Calculations on interstitial H in SrCa3Te4 (Cmmm) (in the growth that favours it most) with r2SCAN+rVV10 with HSE06 band edges yield a defect formation energy at the valence band maximum (q = +1) of 1.10 eV and a defect formation energy at the valence band maximum (q = -1) of 3.12 eV.
Calculations on interstitial Si in α-GeTe (R3m) (in the growth that favours it most) with r2SCAN+rVV10 with HSE06 band edges (remark: further charges may be stable) yield a defect formation energy at the valence band maximum (q = +4) of 2.14 eV, a defect formation energy at the valence band maximum (q = +3) of 2.36 eV, a defect formation energy at the valence band maximum (q = +2) of 2.34 eV, a defect formation energy at the valence band maximum (q = +1) of 2.41 eV and a defect formation energy at the valence band maximum (q = 0) of 2.92 eV.
Calculations on a vacant F site in tetragonal AlF$_3$ (P4/nmm, tetragonal) (site 8j at 0.12 0.12 0.09, in the growth that favours it most) with r2SCAN with HSE06 band edges yield a defect formation energy at the valence band maximum (q = +1) of -5.39 eV, a defect formation energy at the valence band maximum (q = 0) of 2.16 eV and a defect formation energy at the valence band maximum (q = -1) of 9.88 eV.
With r2SCAN+rVV10 with HSE06 band edges, we obtain for a vacant O site in triclinic C$_{13}$H$_8$AgF$_3$N$_2$O$_3$S$_2$ (P$\bar{1}$, triclinic) (site 2i at 0.29 0.53 0.64, in equilibrium with the phases into which the crystal would decompose) a defect formation energy at the valence band maximum (q = +1) of 1.03 eV and a defect formation energy at the valence band maximum (q = 0) of 0.70 eV.
With r2SCAN with HSE06 band edges, we obtain for a Hf substitutional on Lu in orthorhombic Lu$_2$ZrO$_5$ (Cmcm, orthorhombic) (in the growth that favours it most) a defect formation energy at the valence band maximum (q = +1) of -4.48 eV.
With r2SCAN+rVV10 with HSE06 band edges, we obtain for interstitial H in alpha-SnSe (Pnma, orthorhombic) (in the growth that favours it most) a defect formation energy at the valence band maximum (q = +1) of 1.03 eV and a defect formation energy at the valence band maximum (q = -1) of 2.88 eV.
Calculations on a Zn antisite on the Sn site in tetragonal BeZnSn$_2$As$_4$ (I$\bar{4}$, tetragonal) (site 2b at 0 0 0.5, in the growth that favours it most) with r2SCAN with HSE06 band edges (remark: further charges may be stable) yield a defect formation energy at the valence band maximum (q = 0) of 1.25 eV, a defect formation energy at the valence band maximum (q = -1) of 1.27 eV and a defect formation energy at the valence band maximum (q = -2) of 1.37 eV.
Calculations on a N substitutional on Se in tetragonal CuGa$_3$As$_2$Se$_2$ (P$\bar{4}$m2, tetragonal) (in the growth that favours it most) with r2SCAN with HSE06 band edges yield a defect formation energy at the valence band maximum (q = 0) of 2.65 eV and a defect formation energy at the valence band maximum (q = -1) of 2.79 eV.
Calculations on Se on Te's site in Be5Te3Se2 (I-4m2) (site 4f at 0 0.5 0.64, in the growth that favours it most) with r2SCAN with HSE06 band edges yield a defect formation energy at the valence band maximum (q = 0) of 0.05 eV.
With r2SCAN with HSE06 band edges, we obtain for a vacant Ga site in monoclinic Ga$_2$S$_3$ (site 4a at 0.16 0.4 0.49, in the growth that favours it most) (remark: further charges may be stable) a defect formation energy at the valence band maximum (q = +3) of 1.54 eV, a defect formation energy at the valence band maximum (q = +2) of 1.30 eV, a defect formation energy at the valence band maximum (q = +1) of 1.59 eV, a defect formation energy at the valence band maximum (q = 0) of 2.32 eV, a defect formation energy at the valence band maximum (q = -1) of 2.99 eV and a defect formation energy at the valence band maximum (q = -2) of 4.66 eV.
With r2SCAN with HSE06 band edges, we obtain for an Al substitutional on Zr in orthorhombic NaCuZrS$_3$ (Cmcm, orthorhombic) (in the growth that favours it most) a defect formation energy at the valence band maximum (q = +1) of 1.89 eV, a defect formation energy at the valence band maximum (q = 0) of 1.69 eV and a defect formation energy at the valence band maximum (q = -1) of 1.70 eV.
With r2SCAN with HSE06 band edges, we obtain for Mg on Na's site in NaBa3TaO6 (R-3c) (in the growth that favours it most) (remark: further charges may be stable) a defect formation energy at the valence band maximum (q = +1) of -3.14 eV and a defect formation energy at the valence band maximum (q = 0) of 1.43 eV.
Calculations on a Eu substitutional on Ga in orthorhombic Ga$_3$Al$_2$P$_3$S$_3$ (Pmm2, orthorhombic) (site 2h at 0.5 0.17 0.49, in the growth that favours it most) with r2SCAN with HSE06 band edges yield a defect formation energy at the valence band maximum (q = +1) of 2.64 eV, a defect formation energy at the valence band maximum (q = 0) of 3.06 eV and a defect formation energy at the valence band maximum (q = -1) of 4.22 eV.
With r2SCAN with HSE06 band edges, we obtain for a Hf substitutional on Y in cubic Y(BH$_4$)$_3$ (Fm$\bar{3}$c, cubic) (in equilibrium with the phases into which the crystal would decompose) a defect formation energy at the valence band maximum (q = +1) of -0.84 eV, a defect formation energy at the valence band maximum (q = 0) of 3.85 eV and a defect formation energy at the valence band maximum (q = -1) of 10.06 eV.
Calculations on interstitial H in tetragonal BaLa$_2$ZnO$_5$ (I4/mcm, tetragonal) (in the growth that favours it most) with r2SCAN with HSE06 band edges yield a defect formation energy at the valence band maximum (q = +1) of -1.51 eV and a defect formation energy at the valence band maximum (q = -1) of 5.07 eV.
Calculations on F on O's site in Ti(SeO3)2 (P21/c) (site 4e at 0.1 0.05 0.75, in the growth that favours it most) with r2SCAN with HSE06 band edges yield a defect formation energy at the valence band maximum (q = +1) of -1.89 eV, a defect formation energy at the valence band maximum (q = 0) of 0.94 eV and a defect formation energy at the valence band maximum (q = -1) of 3.94 eV.